With PBEsol+DMFT at 600 K, we obtain for Rh3V2O10 (P21/c) (remark: with its metals' d counts shifted unequally) a DMFT quasiparticle weight Z of 0.79.

With DFT (r2SCAN), we obtain for GdBi2AuO6 (P2/m) a m*_DOS (electrons) of 1.1 m0, a conduction-band effective DOS at 300 K of 2.8e+19 cm^-3, an energy of the next same-spin conduction band above the lowest conduction band of 0.99 eV, a hole effective mass m_p* of 1.0 m0, a hole density-of-states effective mass of 1.1 m0 and a VB effective density of states at 300 K of 2.9e+19 cm^-3.

With r2SCAN with spin–orbit coupling, we obtain for holes in AgAlGeSe4 (I-4) a 900 K Seebeck coefficient when doped to 1e+18 carriers per cubic centimeter of 805 uV/K, a 900 K Seebeck coefficient when doped to 1e+19 carriers per cubic centimeter of 607 uV/K, a 900 K Seebeck coefficient when doped to 1e+20 carriers per cubic centimeter of 409 uV/K and a 900 K Seebeck coefficient when doped to 1e+21 carriers per cubic centimeter of 210 uV/K.

With r2SCAN+rVV10, we obtain for the Ga(NO2)(NO3)4(10-1) surface (C2) a surface energy of 0.2 J/m2.

With r2SCANh, we obtain for LiGaAs4 (P41) a calculated E_g (direct) of 1.81 eV, a calculated band gap with SOC of 1.71 eV, a density of 4.40 g cm⁻³ and a decomposition energy (negative if stable) of 54 meV/atom.

With r2SCAN+SOC, we obtain for TiIr2Au (P4/mmm) an enthalpy of formation of -0.5 eV/atom.

With r2SCAN+rVV10, we obtain for ZnS2O6Cl2 (P-3) a bulk modulus B of 13 GPa.

With DFT (r2SCAN), we obtain for Mg4ZrZn5 (P4/mmm) a bulk resistivity times mean free path along the axis where the product is largest of 21.1 ×10⁻¹⁶ Ω m².

Calculations on LiPtZn3 (P213) with DFT (r2SCAN) yield a density of 9.48 g cm⁻³, a decomposition energy (negative if stable) of 74 meV/atom, a cohesive energy of the solid of 2.75 eV/atom and a DOS at the Fermi level of 0.36 per eV per atom.

Calculations on LaY7O12 (C2/c) with hybrid DFT (HSE06) yield a phonon thermal conductivity along a at 300 K from the BTE with HSE06 force constants of 7.90 W/(m K), a HSE06-BTE κ_l ∥ b at 300 K of 7.84 W/(m K), a lattice thermal conductivity along the c axis at 300 K (BTE, HSE06) of 7.87 W/(m K), a mean free path above which phonons carry half of the heat at 300 K (Boltzmann transport, HSE06) of 98.5 nm, a HSE06-BTE average κ_lat at 300 K with no isotope scattering of 7.87 W/(m K) and a four-phonon scattering fraction for heat-carrying phonons at 300 K (BTE, HSE06) of 2.0 %.

Calculations on Na5CeO4 (C2/m) with r2SCAN+U yield an unscreened Drude plasma frequency ħω_p of 1.55 eV, a minimum unscreened plasma energy over polarizations of 0.25 eV, a lowest plasmon energy ħω_pl of 1.48 eV, an interband transition threshold of 3.25 eV, a width Δ(ħω) of the transparency band above the plasmon of 1.77 eV and a total solar absorptance of an opaque surface of 79 %.

With DFT (r2SCAN), we obtain for Hf2Ni2Pt (P4/mbm) an electronic density of states at the Fermi level N(E_F) of 0.72 per eV per atom.

With r2SCAN+rVV10, we obtain for ditellurium bromide (Te2Br) (Cm) a m*_DOS (electrons) of 4.4 m0, a conduction-band effective DOS at 300 K of 2.3e+20 cm^-3, an energy separation between the two lowest conduction bands of 0.47 eV, a hole effective mass m_p* of 0.58 m0, a hole density-of-states effective mass of 1.0 m0 and a VB effective density of states at 300 K of 2.7e+19 cm^-3.

With r2SCAN with spin–orbit coupling, we obtain for VMo3Se8 (P-6m2) an orbital moment per V atom (M ∥ c) of -0.008 μB.

Calculations on amorphous Ge36As20Se44 with r2SCAN+rVV10 (remark: a learned potential made the glass; this method failed its lab check; its conductivities tend to be low) yield a thermal conductivity at 100 K from Allen-Feldman theory of 0.160 W/(m K), a thermal conductivity at 150 K from Allen-Feldman theory of 0.171 W/(m K), a thermal conductivity at 200 K from Allen-Feldman theory of 0.176 W/(m K), a thermal conductivity at 250 K from Allen-Feldman theory of 0.179 W/(m K), a thermal conductivity at 400 K from Allen-Feldman theory of 0.182 W/(m K) and a thermal conductivity at 500 K from Allen-Feldman theory of 0.182 W/(m K).

Calculations on Pb2CoTeO6 (P-1) with r2SCAN+U yield a Co-site μ_spin magnitude (incl. SOC) of 2.62 μB.

Calculations on a-W60Zr24B16 (at.%) with DFT (r2SCAN) (remark: a learned potential made the glass) yield a density of 13.6 g cm⁻³.

Calculations on LuNi2B2 (C2/c) with DFT (r2SCAN) yield a Bader partial charge averaged over Lu sites of 1.74 e, a Bader partial charge averaged over Ni sites of -0.34 e and a Bader partial charge averaged over B sites of -0.53 e.

With hybrid DFT (HSE06), we obtain for Ca2LaAgF8 (P4/mmm) a calculated E_g (direct) of 5.61 eV.

With DFT (r2SCAN), we obtain for Li2CdHfF8 (I-4) a 4d-projected electron count per Cd site in the occupied bands of 10, an occupied Cd 4d band center relative to the valence band maximum of -4.23 eV, a 5d-projected electron count per Hf site in the occupied bands of 1.4, an occupied Hf 5d band center relative to the valence band maximum of -2.78 eV, a 2p-projected electron count per F site in the occupied bands of 5.7 and an occupied F 2p band center relative to the valence band maximum of -1.55 eV.

Calculations on CsPHSe3 (C2/m) with r2SCAN+rVV10 yield an effective mass of electrons along the crystallographic b axis of 0.29 m0, an electron effective mass at 4° from the a axis of 0.33 m0 and an electron effective mass in a direction tilted 4 degrees from the perpendicular to the ab plane of 6.7 m0.

Calculations on C6H15NO8 (P21) with r2SCAN with spin–orbit coupling yield a bandgap (r2SCAN, SOC included) of 5.05 eV.

With DFT (r2SCAN), we obtain for BaPt2In2 (I4/mmm) a lightness in the CIE L*a*b* color space of 74, a CIELAB a* of 10, a CIE 1976 b* coordinate of -1 and a C*_ab of 10.

With DFT (r2SCAN), we obtain for strontium dicarbide (SrC2) (C2/m) an electron effective mass along an axis tilted 5 degrees from [10−1] of 0.42 m0, an electron effective mass along an axis tilted 4 degrees from [101] of 0.62 m0 and an effective mass of electrons along the crystallographic b axis of 0.66 m0.

With DFT (PBEsol), we obtain for alpha-PbO2-type germania ((001) biaxial strain, ε = -1.5%) a strain energy of 5.908 meV/atom and an average in-plane normal stress (+ tensile, − compressive) of -7.012 GPa.

Calculations on the LaCoPdP2(110) surface (P4/nmm) (4.1 Å slab) with DFT (LDA) yield a work function of 3.6 eV.

Calculations on amorphous La40Ti32Ta28 oxide with r2SCAN+rVV10 (remark: a learned potential made the glass; this method failed its lab check; its conductivities tend to be low) yield a κ_AF at 300 K of 0.725 W/(m K) and an α(300 K) of 0.320 mm²/s.

With r2SCAN+rVV10, we obtain for I41/amd TiO2(101) on F-43m ZnS(110) an ideal work of separation of 0.97 J/m2, a d_min (film–substrate) of 2.01 angstrom and an interfacial dipole shift of -0.28 eV.

Calculations on Sc5PtCu4 (P4/mmm) with DFT (r2SCAN) yield a reflectivity at 450 nm of 27 %, a reflectivity at 550 nm of 39 %, a reflectivity at 633 nm of 53 % and a reflectivity at 650 nm of 55 %.

With DFT (r2SCAN), we obtain for CaAgBiTe3 (P3m1) an enthalpy of formation of -0.7 eV/atom.

Calculations on a neutral Sc-on-Ga antisite in Y2ScGaN4 (C2/m) (32-atom cell) with hybrid DFT (HSE06) yield a calculated max. energy gap near E_F of 1.472 eV and a calculated HOMO-LUMO gap of 1.472 eV.

With DFT (r2SCAN), we obtain for RuIrZn6 (P-3m1) an enthalpy of formation of -0.2 eV/atom.